{"compound": "ZnSr2N2", "space_group": "I4/mmm", "method": "DFT-r2SCAN", "Pugh ratio (K/G)": 1.92, "longitudinal acoustic velocity [km s⁻¹]": 5.12, "transverse speed of sound [km s⁻¹]": 2.84, "average speed of sound [km s⁻¹]": 3.16, "Debye temperature θ_D [K]": 353, "minimum phonon thermal conductivity [W/m-K]": 0.84}
{"compound": "B1 KH", "method": "DFT-r2SCAN", "effective mass of electrons [m0]": 0.53}
{"compound": "Cs2NpO2Cl4", "space_group": "C2/m", "method": "r2SCAN+U", "μ_0M_s [T]": 0.044}
{"compound": "Ga2Cu9Sr3", "space_group": "Immm", "method": "DFT-r2SCAN", "width of the energy range where the principal components of Re ε differ in sign [eV]": 0.00, "mean ε2 over 800–2500 nm (interband only, no Drude term)": 34}
{"compound": "Bi3La6SbSe2", "space_group": "C2/m", "method": "r2SCAN+rVV10", "nearest-neighbour bond length d(La–Se) [angstrom]": 3.15, "nearest-neighbour bond length d(La–Sb) [angstrom]": 3.20, "nearest-neighbour bond length d(La–Bi) [angstrom]": 3.24}
{"compound": "Zn5MgTe6", "space_group": "P3m1", "system": "+0.8% (10-10) biaxial strain", "method": "DFT-r2SCAN", "calculated minimum direct band gap [eV]": 1.728}
{"compound": "V3SBr6Cl", "space_group": "Cm", "method": "r2SCAN+U+rVV10", "in-plane electron mass [m0]": 14, "density of states effective mass for electrons [m0]": 9.1, "effective DOS N_c (T = 300 K) [cm⁻³]": 6.8e+20, "energy separation to the next conduction band of the same spin [eV]": 0.01, "separation between E_c↑ and E_c↓ [eV]": 1.05, "effective mass of a hole (m*_h) [m0]": 6.1}
{"compound": "Ir4TaLa2Si3", "space_group": "P-4m2", "method": "DFT-r2SCAN", "volume per atom [Å³/atom]": 18.3}